Computed values

r2SCAN meta-GGA gives Li3Ce3NpS8 (space group R-3m) a splitting between the top valence band and the next same-spin band of 0.00 eV and a depth of the opposite-spin valence-band top below the VBM of 1.84 eV.
r2SCAN meta-GGA predicts that LiCmMo2O8 (space group No. 82) has a splitting between the top valence band and the next same-spin band of 0.16 eV.
r²SCAN+rVV10 predicts that RbNpPo2 (space group No. 166) has a splitting between the top valence band and the next same-spin band of 0.03 eV.
r²SCAN+rVV10 gives KNaIrCl6 (space group No. 163) a splitting between the top valence band and the next same-spin band of 0.00 eV.
r²SCAN+U gives BaSrMnWO6 (space group F-43m) a splitting between the top valence band and the next same-spin band of 0.00 eV.
r²SCAN+U gives BiCrSnO6 (space group No. 102) a splitting between the top valence band and the next same-spin band of 0.00 eV.
r2SCAN meta-GGA gives KRhNpS3 (space group No. 63) a splitting between the top valence band and the next same-spin band of 0.00 eV.
r²SCAN+rVV10 predicts that Cs2VTeSe2 (space group No. 12) has a splitting between the top valence band and the next same-spin band of 0.00 eV.